Simulation summary

rev-vdW-DF2 predicts that TaWSe4 (space group P-6m2) has a unit cell volume of 128.1 Å³ and a number of atoms in the cell of 6.
DFT (PBEsol) gives Mg4SeTe3 (space group R3m) a volume of the unit cell (hexagonal axes) of 754.9 Å³, a number of formula units Z of 3 and a volume per atom of 31.45 Å³.
r2SCAN+rVV10 gives tetragonal CsBaCl3 (space group P4/nmm) a cell volume V (10 atoms) of 329.2 Å³.
DFT (PBEsol) predicts that tetragonal MgCdTe2 (space group P-4m2) has a unit cell volume of 135.2 Å³, a number of formula units Z of 1 and a volume per atom of 33.79 Å³.
r2SCAN meta-GGA gives MoMnSi (space group Pnma) a conventional cell volume of 162.4 Å³, a number of formula units Z of 4 and a volume per atom of 13.53 Å³.
r2SCAN+rVV10 gives TlBiTe2 (space group R3m) a conventional cell volume (hexagonal axes) of 424.2 Å³ and a number of atoms in the cell of 12.
RPBE gives cubic Ba2YbTaO6 (space group Fm-3m) a volume of the conventional unit cell of 624.8 Å³ and a number of formula units Z of 4.
r2SCAN+rVV10 predicts that full-Heusler Co2TiSi has a unit cell volume of 185.3 Å³ and a number of atoms in the cell of 16.
r2SCAN+rVV10 predicts that triclinic C13H13FN2O3 (space group P-1) has a unit-cell volume of 605.4 Å³ and a number of formula units Z of 2.
HISS gives trigonal Cd5SnS4Te2 (space group P3m1) a unit cell volume of 354.0 Å³ and a number of formula units Z of 1.
PET-OMat-S+D3(BJ) (machine-learned potential) gives trigonal ZrSnS4 (space group P3m1) a unit-cell volume (Z = 2) of 268.6 Å³ and a volume per atom of 22.38 Å³.
SevenNet-0 (machine-learned potential) gives trigonal KAuSeO6 (space group P312) a conventional cell volume of 141.8 Å³ and a number of atoms in the cell of 9.